Simulation summary

## AgIn3As2Te2 (space group P-4m2)
OFR2 results
formation energy from the elements: -0.3 eV atom⁻¹

## Mg2LaPt (space group Cmcm)
BEEF-vdW results
formation energy from the elements: -0.7 eV atom⁻¹

## Ca2La3GeAs2N (space group Cmcm)
r2SCAN results
formation energy from the elements: -1.4 eV atom⁻¹

## half-Heusler NdPdBi
r²SCAN+rVV10 results
formation energy from the elements: -1.1 eV atom⁻¹

## Na-Sr-Zn-Bi compound NaSrZnBi (space group F-43m)
r2SCAN results
formation energy from the elements: -0.5 eV atom⁻¹

## delafossite LaCuO2 (space group R-3m)
r²SCAN+D4 results
formation energy from the elements: -2.5 eV atom⁻¹

## Ga5Ge3 (gallium germanide) (space group C2/m)
r2SCAN results
formation energy from the elements: 0.0 eV atom⁻¹

## La-Ag-In-Ga compound La4Ag2InGa (space group R-3m)
PBEsol results
formation energy from the elements: -0.4 eV atom⁻¹

## cadmium thiogallate (CdGa2S4)
PBE results
formation energy from the elements: -0.7 eV atom⁻¹

## SnF4 (tin fluoride) (space group I4/mmm)
r2SCAN results
formation energy from the elements: -2.6 eV atom⁻¹
measured: formation enthalpy = -1188 kJ/mol (298.15 K)

## Ti-Ru-Ta compound Ti3Ru4Ta (space group Pmmm)
MACE-MPA-0 (machine-learned potential) results
formation energy from the elements: -0.7 eV atom⁻¹

## AgSb3 (silver antimonide) (space group R-3m)
r²SCAN+rVV10 results
formation energy from the elements: 0.1 eV atom⁻¹

## Cu4ZnO3 (copper zinc oxide) (space group P6_3/mmc)
r2SCAN results
formation energy from the elements: -0.6 eV atom⁻¹

## Co(CH4N2S)2(SCN)2 (space group P-1)
r²SCAN+rVV10 results
formation energy from the elements: -0.2 eV atom⁻¹

## C6H14O5 (space group P21)
r²SCAN+rVV10 results
formation energy from the elements: -0.5 eV atom⁻¹

## Pm3CO2 (space group C2/c)
r2SCAN results
formation energy from the elements: -2.3 eV atom⁻¹

## Hg2Cd3Se3Te2 (space group Cm)
PBEsol results
formation energy from the elements: -0.4 eV atom⁻¹

## Sr-Au-Sn compound Sr3Au2Sn2 (space group C2/m)
r2SCAN results
formation energy from the elements: -0.8 eV atom⁻¹

## Na2SbF6 (space group P4_2/mnm)
r2SCAN results
formation energy from the elements: -2.7 eV atom⁻¹

## HfTa2B4 (hafnium tantalum boride) (space group Immm)
r2SCAN results
formation energy from the elements: -0.9 eV atom⁻¹

## Pt3Te5Se (space group R3)
r²SCAN+D3(BJ) results
formation energy from the elements: -0.4 eV atom⁻¹

## Ti-Mn compound Ti4Mn (space group I4/m)
PET-OMat-S (machine-learned potential) results
formation energy from the elements: -0.1 eV atom⁻¹

## rock-salt GaTe (space group Fm-3m)
SevenNet-0 (machine-learned potential) results
formation energy from the elements: -0.2 eV atom⁻¹
measured: GaTe (C2/m): formation enthalpy = -78.8 kJ/mol (298 K, calorimetry)

## HgSnCl4 (mercury tin chloride) (space group C2/c)
r²SCAN+rVV10 results
formation energy from the elements: -1.0 eV atom⁻¹

## Hf3SnO8 (hafnium tin oxide) (space group P-1)
r2SCAN results
formation energy from the elements: -3.3 eV atom⁻¹

## UCo2Ge2 (uranium cobalt germanide) (space group C2/m)
r2SCAN results
formation energy from the elements: -0.3 eV atom⁻¹

## Sm3InO (samarium indium oxide) (space group Pm-3m)
PBEsol results
formation energy from the elements: -1.5 eV atom⁻¹

## RhPdZnGa (space group F-43m)
PET-MAD-S 1.6 (machine-learned potential) results
formation energy from the elements: -0.7 eV atom⁻¹

## Hg0.867Ru0.133S (space group F-43m), random substitutional alloy
r²SCAN+rVV10 results
formation energy from the elements: -0.1 eV atom⁻¹

## Ca-Au-Zn compound Ca3Au2Zn4 (space group C2/m)
r2SCAN results
formation energy from the elements: -0.5 eV atom⁻¹

## colemanite (CaB3O4(OH)3·H2O)
r2SCAN results
formation energy from the elements: -2.1 eV atom⁻¹

## Rb2K2BeP2 (rubidium potassium beryllium phosphide) (space group R-3m)
r²SCAN+rVV10 results
formation energy from the elements: -0.5 eV atom⁻¹